First-principles data

lithium gallium oxide (LiGaO2) (Pna2_1, #33) | r2SCAN meta-GGA | cell volume V (Z = 4): 171.6 Å³
CaIr4Ga6 (I-42m, #121) | r2SCAN meta-GGA | cell volume V: 396.9 Å³ | number of formula units Z: 2
HfSnPtSe6 (Cm, #8) | r2SCAN+D3(BJ)-ATM | cell volume V (Z = 2): 443.9 Å³
ordered Si0.5Ge0.5 (Pm, #6) | DFT (PBE) | cell volume V (12 atoms): 263.4 Å³
ordered Cd0.5Hg0.5S (P-4m2, #115) | Stillinger-Weber (force field) | cell volume V: 199.9 Å³ | number of atoms in the cell: 8 | volume per atom: 24.98 Å³
Fe3Co2Pd (P2/m, #10) | DFT (PBEsol) | cell volume V (6 atoms): 70.71 Å³
W2Ru3Ir3 (P-6m2, #187) | PET-OMat-S (machine-learned potential) | cell volume V: 115.9 Å³ | number of formula units Z: 1
Li5Al10Nb3V2N20 (P21) | r2SCAN meta-GGA | cell volume V (80 atoms): 884.0 Å³
Li3ScI6 (C2) | r2SCAN+rVV10 | cell volume V: 627.6 Å³ | number of formula units Z: 2
Fe2CoNi5 (Pmmm, #47) | SevenNet-0 (machine-learned potential) | cell volume V: 88.40 Å³ | number of atoms in the cell: 8 | volume per atom: 11.05 Å³
Mg2Cd3S3Se2 (R3m) | DFT-LDA | cell volume V (hexagonal axes): 747.3 Å³ | number of formula units Z: 3 | volume per atom: 24.91 Å³
FeNi5 (Cmmm, #65) | r2SCAN meta-GGA | cell volume V (12 atoms): 128.6 Å³
KYSSe (R3m, #160) | r2SCAN meta-GGA | cell volume V (hexagonal axes, 12 atoms): 329.1 Å³
MgHg2S2Se (P3m1) | SevenNet-l3i5 (machine-learned potential) | cell volume V: 162.0 Å³ | number of atoms in the cell: 6
ZnBiInS4 (Imma, #74) | PET-MAD-S 1.6+D3(BJ) (machine-learned potential) | cell volume V (28 atoms): 640.1 Å³
Sc5Pt2 (C2/c, #15) | DFT (PBE) | cell volume V (28 atoms): 614.9 Å³